Simulation summary

We ran r2SCAN on IrTa on amorphous HfO2 (remark: a learned potential made the glass; this method failed a lab check: effective work function on HfO₂) and found that its effective work function is 3.98 eV.
We ran r2SCAN on the rhodium/a-HfO₂ interface (remark: a learned potential made the glass; this method failed a lab check: effective work function on HfO₂) and found that its effective work function is 4.67 eV.
We ran r2SCAN on the crystalline Zr₃TaN₄/a-HfO₂ interface, interfacial oxygen 7 nm⁻² (remark: a learned potential made the glass; this method failed its lab check) and found that its effective work function is 4.188 eV.
When the largely disordered Cd₃Ti/a-HfSiO₄ interface, interfacial oxygen 4.5 nm⁻² is calculated with r2SCAN (remark: a learned potential made the glass; this method failed its lab check), the effective work function is 4.397 eV.